{"formula": "EuGeS3", "sg": "P-1, triclinic", "xc": "r²SCAN+rVV10", "computed minimum direct band gap [eV]": 0.35}
{"formula": "C6H14CuN2O6", "sg": "P2_1, monoclinic", "xc": "DFT-HSE06", "computed minimum direct band gap [eV]": 3.95}
{"formula": "CdCoPuO6", "sg": "P-31c, trigonal", "xc": "DFT-HSE06", "computed minimum direct band gap [eV]": 2.42}
{"formula": "Cs3Ca2H7", "sg": "I4/mmm, tetragonal", "xc": "DFT-HSE06", "computed minimum direct band gap [eV]": 4.10, "computed E_g^SOC [eV]": 4.09}
{"formula": "RbAg2PO4", "sg": "I-42m", "xc": "DFT-r2SCAN", "computed minimum direct band gap [eV]": 2.33}
{"formula": "Rb2Pt(OH)6", "sg": "P-3, trigonal", "xc": "r²SCAN+rVV10", "computed minimum direct band gap [eV]": 3.21, "computed E_g^SOC [eV]": 3.18}
{"formula": "CuP2", "sg": "P21/c", "case": "on the r2SCAN structure", "xc": "PBE0", "computed minimum direct band gap [eV]": 2.21}
{"formula": "K2LiPuCl6", "sg": "P2_1/c, monoclinic", "xc": "DFT-HSE06", "computed minimum direct band gap [eV]": 3.68}
{"formula": "beta-K2SO4-type thallous selenate", "xc": "DFT-r2SCAN", "computed minimum direct band gap [eV]": 3.82}
{"formula": "Sb4S5Cl2", "sg": "Pnma, orthorhombic", "xc": "r²SCAN+rVV10", "computed minimum direct band gap [eV]": 1.91, "computed E_g^SOC [eV]": 1.85}
{"formula": "KCu2Sc3Se6", "sg": "C2/m, monoclinic", "xc": "DFT-HSE06", "computed minimum direct band gap [eV]": 1.83, "computed E_g^SOC [eV]": 1.48}
{"formula": "CaTa2Si4O14", "sg": "Pmc21", "xc": "DFT-HSE06", "computed minimum direct band gap [eV]": 5.58}
{"formula": "GaSe2", "sg": "P-1, triclinic", "xc": "r²SCAN+rVV10", "computed minimum direct band gap [eV]": 1.10}
{"formula": "Na3YPu2S6", "sg": "C2/m, monoclinic", "xc": "DFT-HSE06", "computed minimum direct band gap [eV]": 2.43}
{"formula": "SbI", "sg": "C2/m", "xc": "DFT-HSE06", "computed minimum direct band gap [eV]": 1.48, "computed E_g^SOC [eV]": 1.26}
{"formula": "Yb2CrO6", "sg": "C2/c, monoclinic", "xc": "DFT-HSE06", "computed minimum direct band gap [eV]": 2.98}
{"formula": "Na2Sr(CO3)2", "sg": "R-3, rhombohedral", "xc": "DFT-HSE06", "computed minimum direct band gap [eV]": 6.56, "computed E_g^SOC [eV]": 6.14}
{"formula": "Na2Cu2PuS4", "sg": "C2/m, monoclinic", "xc": "DFT-HSE06", "computed minimum direct band gap [eV]": 1.06}
{"formula": "CdGa4Sb4S", "sg": "R3m, rhombohedral", "xc": "r²SCAN+rVV10", "computed minimum direct band gap [eV]": 0.41, "computed E_g^SOC [eV]": 0.19}
{"formula": "KLiCdO2", "sg": "C2/m", "xc": "DFT-HSE06", "computed minimum direct band gap [eV]": 2.66, "computed E_g^SOC [eV]": 2.62}
{"formula": "C4H6ON2S2", "sg": "P-1, triclinic", "xc": "DFT-HSE06", "computed minimum direct band gap [eV]": 3.74, "computed E_g^SOC [eV]": 3.74}
{"formula": "B1 lanthanum mononitride", "xc": "vdW-DF2", "computed minimum direct band gap [eV]": 0.35}
{"formula": "Ca5VN5", "sg": "Pbcm, orthorhombic", "xc": "DFT-r2SCAN", "computed minimum direct band gap [eV]": 2.27}
{"formula": "BaAg2NpBr8", "sg": "P-1, triclinic", "xc": "DFT-HSE06", "computed minimum direct band gap [eV]": 1.98}
{"formula": "SiTe3", "sg": "Pnma, orthorhombic", "xc": "DFT-HSE06", "computed minimum direct band gap [eV]": 0.77, "computed E_g^SOC [eV]": 0.39, "computed direct band gap with SOC [eV]": 0.81}
{"formula": "Cs2Rb3NaCl6", "sg": "C2/m, monoclinic", "xc": "DFT-HSE06", "computed minimum direct band gap [eV]": 6.15, "computed E_g^SOC [eV]": 6.11}
{"formula": "cubic BAs", "sg": "F-43m", "xc": "HSE06+D3", "computed minimum direct band gap [eV]": 4.15, "computed E_g^SOC [eV]": 1.72, "density [g/cc]": 5.40, "decomposition energy (negative if stable) [meV/atom]": -17, "experiment": "smallest direct gap = 4.12 eV (298 K, ellipsometry), band gap = 1.82 eV (zincblende), density = 5.22 g/cm³"}
{"formula": "Hg2ReO5(OH)", "sg": "Cm, monoclinic", "xc": "DFT-HSE06", "computed minimum direct band gap [eV]": 3.87, "computed E_g^SOC [eV]": 3.76, "computed direct band gap with SOC [eV]": 3.84}
{"formula": "Cd2Sn2Sb3P", "sg": "C2, monoclinic", "xc": "DFT-HSE06", "computed minimum direct band gap [eV]": 0.35}
{"formula": "RbLuF4", "sg": "Pmma, orthorhombic", "xc": "DFT-HSE06", "computed minimum direct band gap [eV]": 8.09}
{"formula": "Dy3ONS2", "sg": "C2/m, monoclinic", "xc": "DFT-HSE06", "remark": "4f levels left out", "computed minimum direct band gap [eV]": 3.30}
{"formula": "chalcopyrite MgSnAs2", "xc": "DFT-r2SCAN", "computed minimum direct band gap [eV]": 0.97}